Within PBEsol, CrNb3S6 (space group P6322) (remark: doubtful) is found to have a magnetic moment per formula unit of 3.01 μB. tetragonal Ba<sub>2</sub>IrO<sub>4</sub> (space group No. 139) was studied in r2SCAN (remark: the magnetic order is undecided), where its total magnetic moment per formula unit equals 0.86 μB. rhombohedral Y<sub>3</sub>ScO<sub>6</sub> (space group No. 148) was studied in r2SCAN, where its magnetic moment per formula unit equals 0.00 μB. Within r2SCAN+rVV10, monoclinic RbCeRhS<sub>3</sub> (space group No. 11) is found to have a net magnetic moment of 0.00 μB per formula unit. Within r2SCANh, monoclinic In<sub>2</sub>GeSe<sub>4</sub> (space group No. 12) is found to have a net magnetic moment per f.u. of 0.00 μ_B. NbNiOs (space group Amm2) was studied in r2SCAN, where its total magnetic moment equals 0.00 μB per formula unit. hexagonal MnCoP (space group No. 189) was studied in HSE06, where its magnetic moment equals 4.69 μB/formula unit. Within r2SCAN, tetragonal Sc<sub>3</sub>Ge<sub>2</sub> (space group No. 127) (remark: the magnetic order is undecided) is found to have a total magnetic moment of 0.22 μB/formula unit. Within rev-vdW-DF2, orthorhombic HfTiF<sub>8</sub> (space group No. 65) is found to have a magnetic moment per formula unit of 0.00 μB. Within r2SCAN+rVV10, cubic Tl<sub>2</sub>SnCl<sub>6</sub> (space group No. 225) is found to have a net moment per formula unit of 0.00 μB. orthorhombic CrSnO<sub>4</sub> (space group No. 65) was studied in SCAN, where its total spin moment equals 2.00 μB/formula unit. Within r2SCAN, UCoNiSi2 (space group P4/nmm) is found to have a total magnetic moment of 0.58 μB per formula unit. Within r2SCAN, orthorhombic TaCoSi (space group No. 62) is found to have a magnetic moment of 0.00 μB per formula unit. Within r2SCAN, rhombohedral Sr<sub>4</sub>TaO<sub>6</sub> (space group No. 167) is found to have a net magnetic moment of 0.00 μB per formula unit. Within r2SCAN, trigonal TlSc<sub>4</sub>Te<sub>7</sub> (space group No. 164) is found to have a magnetic moment per formula unit of 0.00 μB. Within r2SCAN, cubic LaY (space group No. 227) is found to have a total magnetic moment of 0.00 μB per formula unit.